DFT results

formula; symmetry; method; conduction-band effective mass at 9° from [101̄] [m_e]; electron mass parallel to the b-axis [m_e]; conduction-band effective mass at 5° from [101] [m_e]
PbIn₂PaBr₈; P2/m, monoclinic; r2SCAN+rVV10; 6.4; 14; 30